First-principles data

Calculations on the calcium tantalum oxide CaTaO3 in I4/mcm with LDA yield a volume of the conventional unit cell (Z = 4) of 237.9 Å³.